According to vdW-DF-cx, ScY2AlN4 [Cmmm] has a unit cell volume of 200.9 Å³ and a number of formula units Z of 2.